Q: What does PET-OMAD-S (machine-learned potential) give for Nb3TaVN5 (space group Cm)?
A: The conventional cell volume is 205.0 Å³ and the number of atoms in the cell is 20.

Q: What does r²SCAN give for Fe12GaSn (space group P2/m)?
A: The volume of the conventional unit cell (Z = 1) is 173.7 Å³.

Q: What does PBEsol give for TaMo2CrO6 (space group R3) (remark: doubtful)?
A: The unit cell volume (hexagonal axes) is 307.5 Å³ and the number of atoms in the cell is 30.

Task: estimate the PBE result for Ta3Nb4P7 (space group C2/m).
Answer: volume of the unit cell (Z = 2) 453.3 Å³ and volume per atom 16.19 Å³

Q: What does r²SCAN give for Ru5Al4Si (space group P4/mmm)?
A: The unit cell volume is 130.4 Å³, the number of atoms in the cell is 10 and the volume per atom is 13.04 Å³.

Task: estimate the SevenNet-0 (machine-learned potential) result for BaMgAl3 (space group I-4m2).
Answer: unit cell volume (10 atoms) 255.4 Å³

Task: estimate the r²SCAN result for Ba2LaRh (space group P4/nmm).
Answer: volume of the conventional unit cell 346.5 Å³ and number of formula units Z 2

Task: estimate the GFN1-xTB (tight binding) result for GeSi2 (space group P-3m1).
Answer: volume of the unit cell 136.2 Å³, number of atoms in the cell 6 and volume per atom 22.70 Å³